RuIrCo in P3m1 / PBEsol+DMFT / Sommerfeld parameter γ: 19.455 mJ/(mol K²)
TiAl3-type Pd3In / DFT (r2SCAN) / hull distance: 6 meV/atom / cohesive energy per atom: 4.17 eV/atom / density of states at the Fermi level: 0.34 per eV per atom / band value of the electronic specific heat coefficient: 3.20 mJ/(mol K²) / D_calc: 11.27 g/cm³
LiSrC3O3N3 in C2/c / DFT (r2SCAN) / vibrational contribution to the entropy at 50 K: 11 J/(mol K) / vibrational contribution to the entropy at 100 K: 42 J/(mol K) / vibrational contribution to the entropy at 200 K: 103 J/(mol K) / vibrational contribution to the entropy at 298 K: 156 J/(mol K) / vibrational contribution to the entropy at 600 K: 284 J/(mol K) / vibrational contribution to the entropy at 1000 K: 403 J/(mol K)
SrAu2P4 in Fddd / DFT (r2SCAN) / molar heat capacity at constant volume at 50 K: 63.0 J/(mol K) / molar heat capacity at constant volume at 100 K: 99.4 J/(mol K) / molar heat capacity at constant volume at 200 K: 140.0 J/(mol K) / molar heat capacity at constant volume at 298 K: 156.1 J/(mol K) / molar heat capacity at constant volume at 600 K: 169.4 J/(mol K) / molar heat capacity at constant volume at 1000 K: 172.9 J/(mol K)
Hf2TiPt4Sb4 in I-42m / DFT (r2SCAN) / molar heat capacity at constant volume at 50 K: 96 J/(mol K) / molar heat capacity at constant volume at 100 K: 194 J/(mol K) / molar heat capacity at constant volume at 200 K: 249 J/(mol K) / molar heat capacity at constant volume at 298 K: 262 J/(mol K) / molar heat capacity at constant volume at 600 K: 272 J/(mol K) / molar heat capacity at constant volume at 1000 K: 273 J/(mol K)
Ti2Pt6B in Fm-3m / PBEsol+DMFT / Sommerfeld parameter γ: 55.134 mJ/(mol K²)
Ba2AuAs in Fm-3m / r²SCAN+rVV10 / vibrational contribution to the entropy at 50 K: 49.2 J/(mol K) / vibrational contribution to the entropy at 100 K: 104.4 J/(mol K) / vibrational contribution to the entropy at 200 K: 169.6 J/(mol K) / vibrational contribution to the entropy at 298 K: 208.8 J/(mol K) / vibrational contribution to the entropy at 600 K: 278.0 J/(mol K) / vibrational contribution to the entropy at 1000 K: 328.8 J/(mol K)
AgTi2Te4 in P2/m / r²SCAN+rVV10 / hull distance: 63 meV/atom / cohesive energy per atom: 3.94 eV/atom / density of states at the Fermi level: 0.51 per eV per atom / band value of the electronic specific heat coefficient: 8.33 mJ/(mol K²) / D_calc: 6.46 g/cm³ / formation energy with SOC: -0.643 eV/atom
CeFe2GeN in Cmcm / DFT (r2SCAN) / hull distance: 20 meV/atom / cohesive energy per atom: 5.09 eV/atom / density of states at the Fermi level: 0.61 per eV per atom / band value of the electronic specific heat coefficient: 7.20 mJ/(mol K²) / D_calc: 7.55 g/cm³
MoN in P63/mmc / DFT (r2SCAN) / vibrational contribution to the entropy at 50 K: 1.0 J/(mol K) / vibrational contribution to the entropy at 100 K: 6.6 J/(mol K) / vibrational contribution to the entropy at 200 K: 21.2 J/(mol K) / vibrational contribution to the entropy at 298 K: 34.6 J/(mol K) / vibrational contribution to the entropy at 600 K: 64.4 J/(mol K) / vibrational contribution to the entropy at 1000 K: 88.8 J/(mol K)
Tl2AgHg2Br8 in C2/m / r²SCAN+rVV10 / hull distance: 10 meV/atom / cohesive energy per atom: 2.26 eV/atom / density of states at the Fermi level: 0.14 per eV per atom / band value of the electronic specific heat coefficient: 4.3 mJ/(mol K²) / D_calc: 6.60 g/cm³ / formation energy with SOC: -0.600 eV/atom
Ca7Au3 in Pbca / DFT (r2SCAN) / hull distance: 0.0 meV/atom / cohesive energy per atom: 3.08 eV/atom / density of states at the Fermi level: 0.64 per eV per atom / band value of the electronic specific heat coefficient: 15.0 mJ/(mol K²) / D_calc: 4.63 g/cm³ / formation energy with SOC: -0.604 eV/atom
Sb38Se62 glass (at.%) / r²SCAN+rVV10 (remark: a learned potential made the glass) / phonon entropy at 300 K: 5.40 k_B per atom / vibrational zero-point energy: 21.6 meV/atom
CaGaO(BO3) in Ccc2 / DFT (r2SCAN) / molar heat capacity at constant volume at 50 K: 18.9 J/(mol K) / molar heat capacity at constant volume at 100 K: 51.1 J/(mol K) / molar heat capacity at constant volume at 200 K: 93.1 J/(mol K) / molar heat capacity at constant volume at 298 K: 116.9 J/(mol K) / molar heat capacity at constant volume at 600 K: 151.2 J/(mol K) / molar heat capacity at constant volume at 1000 K: 165.2 J/(mol K)
TiS in Cmcm / PBEsol+DMFT / Sommerfeld parameter γ: 4.776 mJ/(mol K²)
ordered LiTa0.125Nb0.875O3 in R3 / DFT (r2SCAN) / vibrational contribution to the entropy at 50 K: 3.0 J/(mol K) / vibrational contribution to the entropy at 100 K: 16.5 J/(mol K) / vibrational contribution to the entropy at 200 K: 53.0 J/(mol K) / vibrational contribution to the entropy at 298 K: 87.0 J/(mol K) / vibrational contribution to the entropy at 600 K: 161.0 J/(mol K) / vibrational contribution to the entropy at 1000 K: 221.5 J/(mol K)
La10NiSi5 in Fmm2 / DFT (r2SCAN) / hull distance: 8 meV/atom / cohesive energy per atom: 4.80 eV/atom / density of states at the Fermi level: 0.65 per eV per atom / band value of the electronic specific heat coefficient: 24.5 mJ/(mol K²) / D_calc: 5.85 g/cm³
W49Ni30N21 glass (at.%) / DFT (r2SCAN) (remark: a learned potential made the glass) / phonon entropy at 300 K: 3.56 k_B per atom / vibrational zero-point energy: 44.2 meV/atom
LaFeCN in P4/nmm, at 15 GPa / PBEsol+DMFT / Sommerfeld parameter γ: 4.264 mJ/(mol K²)
amorphous Ta38Al36Ti26 oxide / r²SCAN+rVV10 (remark: a learned potential made the glass) / phonon entropy at 300 K: 2.08 k_B per atom / vibrational zero-point energy: 78.8 meV/atom
TiMn2Ga3 in Cmmm / DFT (r2SCAN) / hull distance: 17 meV/atom / cohesive energy per atom: 3.61 eV/atom / density of states at the Fermi level: 0.30 per eV per atom / band value of the electronic specific heat coefficient: 4.26 mJ/(mol K²) / D_calc: 6.90 g/cm³
La2GeS5 in P21/c / DFT (r2SCAN) / molar heat capacity at constant volume at 50 K: 53.6 J/(mol K) / molar heat capacity at constant volume at 100 K: 114.4 J/(mol K) / molar heat capacity at constant volume at 200 K: 165.6 J/(mol K) / molar heat capacity at constant volume at 298 K: 182.4 J/(mol K) / molar heat capacity at constant volume at 600 K: 195.2 J/(mol K) / molar heat capacity at constant volume at 1000 K: 197.6 J/(mol K)
NbAl in P-6m2 / PBEsol+DMFT / Sommerfeld parameter γ: 3.162 mJ/(mol K²)
Ag3PdBr8 in R-3m / r²SCAN+rVV10 / hull distance: 43 meV/atom / cohesive energy per atom: 2.47 eV/atom / density of states at the Fermi level: 0.83 per eV per atom / band value of the electronic specific heat coefficient: 23.5 mJ/(mol K²) / D_calc: 5.51 g/cm³